Simulation summary

Formula & Space group & System & Theory & Result \\
\hline
hexagonal CaMgSn intermetallic & P-62m & at 600 K & r2SCAN meta-GGA & phonon frequency at 50% of cumulative κ_lat (grain size 100 nm) 56 1/cm; phonon frequency at 90% of cumulative κ_lat (grain size 100 nm) 103 1/cm \\
triclinic strontium hafnium zirconium oxide Sr4HfZr3O12 & P-1 & at 600 K & r2SCAN meta-GGA & phonon frequency at 50% of cumulative κ_lat (grain size 100 nm) 70 1/cm; phonon frequency at 90% of cumulative κ_lat (grain size 100 nm) 346 1/cm \\
monoclinic WNa2Te4O12 & C2/c & at 300 K & r2SCAN meta-GGA & phonon frequency at 50% of cumulative κ_lat (grain size 100 nm) 43 1/cm; phonon frequency at 90% of cumulative κ_lat (grain size 100 nm) 295 1/cm \\
CaCoP4O12 & C2/c & at 300 K & r2SCAN+U & phonon frequency at 50% of cumulative κ_lat (grain size 100 nm) 63 1/cm \\
monoclinic yttrium aluminum telluride YAlTe2 & Pm & at 600 K & r2SCAN+rVV10 & phonon frequency at 50% of cumulative κ_lat (grain size 100 nm) 63 1/cm; phonon frequency at 90% of cumulative κ_lat (grain size 100 nm) 117 1/cm \\
orthorhombic ScNbIr2Bi2 intermetallic & Pmn21 & at 300 K & r2SCAN meta-GGA & phonon frequency at 50% of cumulative κ_lat (grain size 100 nm) 59 1/cm; phonon frequency at 90% of cumulative κ_lat (grain size 100 nm) 103 1/cm \\
orthorhombic MnSeO4 & Pnma & at 300 K & r2SCAN+U & phonon frequency at 50% of cumulative κ_lat (grain size 100 nm) 64 1/cm; phonon frequency at 90% of cumulative κ_lat (grain size 100 nm) 225 1/cm \\
barium tetragermanate-type BaSi4O9 & P321 & at 300 K & r2SCAN meta-GGA & phonon frequency at 50% of cumulative κ_lat (grain size 100 nm) 145 1/cm; phonon frequency at 90% of cumulative κ_lat (grain size 100 nm) 442 1/cm \\
triclinic CuRu2P4O14 & P-1 & at 600 K & r2SCAN meta-GGA & phonon frequency at 50% of cumulative κ_lat (grain size 100 nm) 78 1/cm; phonon frequency at 90% of cumulative κ_lat (grain size 100 nm) 257 1/cm \\
BeCdGe2As4 & I-4 & at 300 K & r2SCAN meta-GGA & phonon frequency at 50% of cumulative κ_lat (grain size 100 nm) 59 1/cm; phonon frequency at 90% of cumulative κ_lat (grain size 100 nm) 140 1/cm \\
monoclinic Co2O3H3Br & C2/m & at 300 K & r2SCAN+U & phonon frequency at 50% of cumulative κ_lat (grain size 100 nm) 65 1/cm; phonon frequency at 90% of cumulative κ_lat (grain size 100 nm) 140 1/cm \\
AgAlS2 & Pna21 & at 300 K & r2SCAN meta-GGA & phonon frequency at 50% of cumulative κ_lat (grain size 100 nm) 45 1/cm; phonon frequency at 90% of cumulative κ_lat (grain size 100 nm) 347 1/cm \\
cubic calcium yttrium oxide CaY2O4 & Fd-3m & at 300 K & r2SCAN meta-GGA & phonon frequency at 50% of cumulative κ_lat (grain size 100 nm) 88 1/cm; phonon frequency at 90% of cumulative κ_lat (grain size 100 nm) 237 1/cm \\
cubic cerium ruthenium arsenide CeRu4As12 & Im-3 & at 600 K & r2SCAN meta-GGA & phonon frequency at 50% of cumulative κ_lat (grain size 100 nm) 92 1/cm; phonon frequency at 90% of cumulative κ_lat (grain size 100 nm) 189 1/cm \\
HgCdTe2 & Cm & at 300 K & r2SCAN+rVV10 & phonon frequency at 50% of cumulative κ_lat (grain size 100 nm) 29 1/cm; phonon frequency at 90% of cumulative κ_lat (grain size 100 nm) 76 1/cm \\
rhombohedral CaNiC2O6 & R-3 & at 300 K & r2SCAN+U & phonon frequency at 50% of cumulative κ_lat (grain size 100 nm) 99 1/cm; phonon frequency at 90% of cumulative κ_lat (grain size 100 nm) 218 1/cm \\
NaYS2 & R-3m & at 600 K & r2SCAN meta-GGA & phonon frequency at 50% of cumulative κ_lat (grain size 100 nm) 89 1/cm; phonon frequency at 90% of cumulative κ_lat (grain size 100 nm) 178 1/cm \\
CaTiTeO6 & P-31c & at 300 K & r2SCAN meta-GGA & phonon frequency at 50% of cumulative κ_lat (grain size 100 nm) 86 1/cm; phonon frequency at 90% of cumulative κ_lat (grain size 100 nm) 222 1/cm \\
orthorhombic InZnON & Pca21 & at 300 K & r2SCAN meta-GGA & phonon frequency at 50% of cumulative κ_lat (grain size 100 nm) 95 1/cm; phonon frequency at 90% of cumulative κ_lat (grain size 100 nm) 183 1/cm \\
monoclinic Al2Cu2TeS3 & C2 & at 300 K & r2SCAN meta-GGA & phonon frequency at 50% of cumulative κ_lat (grain size 100 nm) 46 1/cm; phonon frequency at 90% of cumulative κ_lat (grain size 100 nm) 104 1/cm \\
orthorhombic hafnium tin oxide HfSnO4 & Cmmm & at 300 K & r2SCAN meta-GGA & phonon frequency at 50% of cumulative κ_lat (grain size 100 nm) 119 1/cm; phonon frequency at 90% of cumulative κ_lat (grain size 100 nm) 275 1/cm \\
tetragonal barium neodymium indium oxide BaNd2In2O7 & P42/mnm & at 300 K & r2SCAN meta-GGA & phonon frequency at 50% of cumulative κ_lat (grain size 100 nm) 57 1/cm; phonon frequency at 90% of cumulative κ_lat (grain size 100 nm) 228 1/cm \\
rhombohedral nickel hafnium tin oxide Ni2HfSnO6 & R3 & at 300 K & r2SCAN+U & phonon frequency at 50% of cumulative κ_lat (grain size 100 nm) 84 1/cm; phonon frequency at 90% of cumulative κ_lat (grain size 100 nm) 212 1/cm \\
monoclinic GeP & C2/m & at 600 K & r2SCAN+rVV10 & phonon frequency at 50% of cumulative κ_lat (grain size 100 nm) 87 1/cm; phonon frequency at 90% of cumulative κ_lat (grain size 100 nm) 150 1/cm \\
monoclinic La4N2S3 & C2/m & at 600 K & r2SCAN+rVV10 & phonon frequency at 50% of cumulative κ_lat (grain size 100 nm) 62 1/cm; phonon frequency at 90% of cumulative κ_lat (grain size 100 nm) 193 1/cm \\
In2Te5(I) & - & at 300 K & r2SCAN+rVV10 & phonon frequency at 50% of cumulative κ_lat (grain size 100 nm) 32 1/cm; phonon frequency at 90% of cumulative κ_lat (grain size 100 nm) 71 1/cm \\
trigonal zinc beryllium selenide ZnBeSe2 & P3m1 & at 600 K & r2SCAN meta-GGA & phonon frequency at 50% of cumulative κ_lat (grain size 100 nm) 80 1/cm; phonon frequency at 90% of cumulative κ_lat (grain size 100 nm) 151 1/cm \\
Mg2Pt3O8 & C2/m & at 300 K & r2SCAN meta-GGA & phonon frequency at 50% of cumulative κ_lat (grain size 100 nm) 94 1/cm; phonon frequency at 90% of cumulative κ_lat (grain size 100 nm) 195 1/cm \\
tetragonal indium selenide In2Se5 & I4/m & at 300 K & r2SCAN+rVV10 & phonon frequency at 50% of cumulative κ_lat (grain size 100 nm) 40 1/cm; phonon frequency at 90% of cumulative κ_lat (grain size 100 nm) 110 1/cm \\
cubic barium bismuth fluoride BaBiF7 & Pa-3 & at 300 K & r2SCAN meta-GGA & phonon frequency at 50% of cumulative κ_lat (grain size 100 nm) 32 1/cm; phonon frequency at 90% of cumulative κ_lat (grain size 100 nm) 143 1/cm \\
rhombohedral AlCdSbS & R3m & at 600 K & r2SCAN+rVV10 & phonon frequency at 50% of cumulative κ_lat (grain size 100 nm) 51 1/cm; phonon frequency at 90% of cumulative κ_lat (grain size 100 nm) 97 1/cm \\
hexagonal AgY3SiS7 & P63 & at 300 K & r2SCAN meta-GGA & phonon frequency at 50% of cumulative κ_lat (grain size 100 nm) 51 1/cm; phonon frequency at 90% of cumulative κ_lat (grain size 100 nm) 113 1/cm \\